{"compound": "Al2CoCuPt2Ti2", "space_group": "P-4m2", "method": "MACE-MPA-0 (machine-learned potential)", "remark": "not the ground state", "unit-cell volume (Z = 1) [Å³]": 113.7, "volume per atom [Å³]": 14.21}
{"compound": "HgSTe4Zn4", "space_group": "R3m", "method": "DFT-PBEsol", "unit-cell volume (hexagonal axes) [Å³]": 820.1, "number of formula units Z": 3}
{"compound": "Ge2Sn", "space_group": "P-3m1", "method": "PET-MAD-S 1.6 (machine-learned potential)", "unit-cell volume (Z = 2) [Å³]": 162.5}
{"compound": "Mn5Br8", "space_group": "C2/m", "method": "r²SCAN+U", "unit-cell volume (26 atoms) [Å³]": 751.1}
{"compound": "GeSnTe2", "space_group": "Pmn2_1", "method": "rVV10", "unit-cell volume [Å³]": 256.1, "number of atoms in the cell": 8}
{"compound": "Al3GaP4", "space_group": "P-43m", "method": "DFT-PBE", "unit-cell volume [Å³]": 166.9, "number of atoms in the cell": 8, "volume per atom [Å³]": 20.86}
{"compound": "MnNi4Sc", "space_group": "F-43m", "method": "DFT-r2SCAN", "unit-cell volume (Z = 4) [Å³]": 304.7, "volume per atom [Å³]": 12.70}
{"compound": "Ag2MnSe4Si", "space_group": "Pmn2_1", "method": "r²SCAN+rVV10", "unit-cell volume (16 atoms) [Å³]": 389.0, "volume per atom [Å³]": 24.31}
{"compound": "C12H10Br2N2Zn", "space_group": "P-1", "method": "r²SCAN+rVV10", "unit-cell volume (Z = 2) [Å³]": 631.8, "volume per atom [Å³]": 11.70}
{"compound": "W3PN2", "space_group": "R32", "method": "DFT-PBEsol", "unit-cell volume (hexagonal axes, Z = 3) [Å³]": 211.5}
{"compound": "AlFeO4", "space_group": "I4_1md", "method": "PET-OMat-S (machine-learned potential)", "remark": "not the ground state", "unit-cell volume (24 atoms) [Å³]": 234.2, "volume per atom [Å³]": 9.758}
{"compound": "Br3OY", "space_group": "P2_1", "method": "r²SCAN+rVV10", "unit-cell volume (10 atoms) [Å³]": 246.3}
{"compound": "IKO6Pb", "space_group": "P312", "method": "DFT-HSE06", "unit-cell volume (9 atoms) [Å³]": 152.2, "volume per atom [Å³]": 16.91}
{"compound": "AsC2Hf4S", "space_group": "P-6m2", "method": "PET-OMat-S (machine-learned potential)", "unit-cell volume [Å³]": 123.3, "number of formula units Z": 1}
{"compound": "Al6AsP3Sb2", "space_group": "Pm", "method": "SevenNet-0 (machine-learned potential)", "unit-cell volume [Å³]": 285.1, "number of atoms in the cell": 12, "volume per atom [Å³]": 23.76}
{"compound": "4H-silver", "method": "DFT-PBE", "unit-cell volume [Å³]": 71.34, "number of atoms in the cell": 4}